Computed values

1. Cs2NaMnCl6 in P4/mmm: r²SCAN+U+rVV10 volume of the conventional unit cell (10 atoms) 273.5 Å³
2. KLiTa2O6 in R32: DFT-PBE cell volume V (hexagonal axes) 371.9 Å³, number of formula units Z 3